According to r2SCAN, NiRhGe$_4$ (#123) has a magnetic moment per atom of 0.00 Bohr magnetons per atom.
At the r2SCAN level, CrRh$_8$ (#139) shows a magnetic moment per atom of 0.03 Bohr magnetons per atom.
At the r2SCAN+rVV10 level, La$_2$TiAu$_4$O$_2$ (#139) shows a magnetic moment per atom of 0.00 Bohr magnetons per atom.
According to r2SCAN, Na$_2$LaTcO$_6$ (#4) has a magnetic moment per atom of 0.00 Bohr magnetons per atom.
According to r2SCAN, TiCrAs$_2$ (#164) has a magnetic moment per atom of 0.00 Bohr magnetons per atom.
At the r2SCAN level, LaHf4Mo2 (Immm) (remark: the magnetic order is undecided) shows a magnetic moment per atom of 0.14 Bohr magnetons per atom.
At the r2SCAN level, CaNi$_5$ (#191) shows a magnetic moment per atom of 0.43 Bohr magnetons per atom.
According to r2SCAN+rVV10, Ba2UTiS6 (C2/m) has a magnetic moment per atom of 0.20 Bohr magnetons per atom.
At the PBEsol level, Co3FePdNi3 (P4mm) shows a magnetic moment per atom of 1.26 Bohr magnetons per atom.
According to HSE06, Co$_3$Zn (#123) has a magnetic moment per atom of 1.38 Bohr magnetons per atom.
According to r2SCAN, ZrTaFe (Amm2) has a magnetic moment per atom of 0.00 Bohr magnetons per atom.
At the r2SCAN level, zinc-blende MnSe (F-43m) shows a magnetic moment per atom of 0.00 Bohr magnetons per atom.